{"compound": "Rb3K3SnI8", "space_group": "R-3m", "method": "r2SCAN+rVV10", "calculated min. direct gap [eV]": 3.34, "calculated E_gap with SO coupling [eV]": 3.09}
{"compound": "β-Rb2CO3", "space_group": "Pnma", "method": "DFT-HSE06", "calculated min. direct gap [eV]": 5.03, "calculated E_gap with SO coupling [eV]": 5.03}